DFT results

At the r²SCAN level, tetragonal La5AuGa4Al15 [I4mm, No. 107] shows a Ga 4s orbital occupancy per atom of 1.0, a gallium 4s band centre (filled states only, Fermi level at zero) of -7.20 eV, a Ga 4p orbital occupancy per atom of 2.3, a gallium 4p band centre (filled states only, Fermi level at zero) of -3.31 eV, an Al 3p orbital occupancy per atom of 2.1 and an aluminum 3p band centre (filled states only, Fermi level at zero) of -3.56 eV.